Simulation summary

rhombohedral ScFe6Ge4 in R-3m / r²SCAN / mean Bader charge (Sc) 1.51 e / mean Bader charge (Fe) 0.21 e / mean Bader charge (Ge) -0.69 e
Ga2AsSb(001) covered by Ni3Sn4 / r²SCAN / interface energy 0.71 J/m²
tetragonal Mg2NiCu4Zn in P4/mmm / r²SCAN / nearest neighbours (Mg–Cu) 2.59 Å / nearest neighbours (Ni–Cu) 2.59 Å / nearest neighbours (Cu–Zn) 2.64 Å
trigonal RbAgPtF6 in P312, O(F) center, 16.7% O / r²SCAN / net spin moment of the cell 1 μB / largest spin moment on one atom 0.449 μB
monoclinic BaMgPdCd in Cm / HSE12s / calculated band gap 0.00 eV
monoclinic aluminum vanadate (AlVO4) in C2/m, electrons as charge carriers / r2SCAN + SOC / highest power factor over relaxation time (300 K) 34 ×10¹⁰ W/(m K² s) / highest power factor over relaxation time (600 K) 48 ×10¹⁰ W/(m K² s) / highest power factor over relaxation time (900 K) 50 ×10¹⁰ W/(m K² s)
tetragonal Ge2SiO6 in P42/mnm, temperature: 300, grain: 20, mass of: Si, mass: 72.6 / Boltzmann equation in r2SCAN, with Si's mass set to 72.6 / mean lattice thermal conductivity at 300 K by the Boltzmann equation in r2SCAN, with one element's mass changed 42.92 W/(m K) / lattice thermal conductivity in its best direction at 300 K by the Boltzmann equation in r2SCAN, with one element's mass changed 54.35 W/(m K) / lattice thermal conductivity in its worst direction at 300 K by the Boltzmann equation in r2SCAN, with one element's mass changed 37.20 W/(m K) / ratio of the best direction's lattice thermal conductivity to the worst's at 300 K by the Boltzmann equation in r2SCAN, with one element's mass changed 1.46 / mean lattice thermal conductivity with one isotope of each element at 300 K by the Boltzmann equation in r2SCAN, with one element's mass changed 44.99 W/(m K) / mean width of the phonons, as a share of their frequency, at 300 K by the Boltzmann equation in r2SCAN, with one element's mass changed 0.84 %
orthorhombic Pt6Pd5Si in Cmmm, on the lattice of Pt6Ni5Si / EV93 / calculated band gap 0.00 eV
tetragonal Mg5IrAg in P4/mmm / r²SCAN / interband ε2 (3 eV) 10 / interband ε2 (5 eV) 2.3
amorphous Al54La46 oxynitride with 20% N / r²SCAN (remark: a learned potential made the glass) / static dielectric constant 17.775
Ca2PtCu in P21/m / r²SCAN (remark: metallic, and in good metals electrons carry most of the heat) / bulk over shear modulus 1.99 / longitudinal sound speed 3.83 km/s / transverse sound speed 2.10 km/s / mean sound speed 2.34 km/s / Debye temperature 245 K / minimum lattice thermal conductivity 0.55 W/(m K)
orthorhombic Cu3NiO6 in Cmmm / r2SCAN+U / permittivity at 633 nm (ε1) 0.84 / permittivity at 633 nm (ε2) 14